DFT results

We ran HSE on interstitial O in TiSnO3 (P21/m) and found that its transition level above valence band (0/-2) is 1.74 eV and its transition level below conduction band (0/-2) is 1.35 eV.

We ran r²SCAN with HSE06 band edges on nitrogen incorporated on the oxygen sublattice (N<sub>O</sub>) in strontium peroxide (C2/c) and found that its transition level above valence band (+1/0) is 1.40 eV, its transition level below conduction band (+1/0) is 3.78 eV, its transition level above valence band (0/-1) is 3.11 eV and its transition level below conduction band (0/-1) is 2.07 eV.

When a beryllium interstitial (Be<sub>i</sub>) in ordered BeTe<sub>0.5</sub>Se<sub>0.5</sub> (I-42d) is calculated with r²SCAN with HSE06 band edges, the transition level above valence band (+2/+1) is 1.61 eV, the transition level below conduction band (+2/+1) is 1.34 eV, the transition level above valence band (+1/0) is 1.74 eV, the transition level below conduction band (+1/0) is 1.21 eV and the transition level above valence band (0/-1) is 2.90 eV.

We ran r²SCAN with HSE06 band edges on O vacancy in V2O5 (Cc) (site 4a at 0.52 0.16 0.02) (remark: further charges may be stable) and found that its transition level above valence band (+2/+1) is 2.18 eV and its transition level below conduction band (+2/+1) is 0.80 eV.

We ran r²SCAN with HSE06 band edges on O vacancy in HfZr3O8 (I-42m) (site 8i at 0.25 0.25 0.1) (remark: further charges may be stable) and found that its transition level above valence band (+2/0) is 4.51 eV and its transition level below conduction band (+2/0) is 1.31 eV.

We ran DD-RSH-CAM on magnesium incorporated on the indium sublattice (Mg<sub>In</sub>) in InPS<sub>4</sub> (I-4) and found that its transition level above valence band (+1/-1) is 0.95 eV and its transition level below conduction band (+1/-1) is 3.23 eV.

When tellurium incorporated on the bismuth sublattice (Te<sub>Bi</sub>) in LaMg<sub>3</sub>Bi<sub>3</sub> (R-3) is calculated with HSE (remark: further charges may be stable), the transition level above valence band (+1/0) is 1.03 eV and the transition level below conduction band (+1/0) is 0.01 eV.

When F on O's site in Na2HfSi2O7 (P-1) (site 2i at 0.39 0.37 0.66) is calculated with HSE, the transition level above valence band (+1/-1) is 5.25 eV and the transition level below conduction band (+1/-1) is 1.23 eV.

We ran HSE on F on O's site next to interstitial H in HfSiO4 (I41/amd) (remark: the host may rearrange around F_O–H_i(-2); some electrons of F_O–H_i(-4) may be the host's own) and found that its transition level above valence band (-2/-4) is 6.90 eV and its transition level below conduction band (-2/-4) is 0.34 eV.

When silicon incorporated on the gallium sublattice (Si<sub>Ga</sub>) in ordered AgGaSe<sub>1.5</sub>S<sub>0.5</sub> (C2) is calculated with HSE, the transition level above valence band (+1/0) is 1.63 eV and the transition level below conduction band (+1/0) is 0.02 eV.

We ran DD-RSH-CAM on carbon incorporated on the arsenic sublattice (C<sub>As</sub>) in ordered BeSn<sub>0.5</sub>Ge<sub>0.5</sub>As<sub>2</sub> (I-4) and found that its transition level above valence band (0/-1) is 0.03 eV and its transition level below conduction band (0/-1) is 1.27 eV.

We ran r²SCAN with HSE06 band edges on a carbon interstitial (C<sub>i</sub>) in rhombohedral aluminum carbide and found that its transition level above valence band (0/-1) is 1.43 eV, its transition level below conduction band (0/-1) is 0.73 eV, its transition level above valence band (-1/-2) is 1.59 eV and its transition level below conduction band (-1/-2) is 0.57 eV.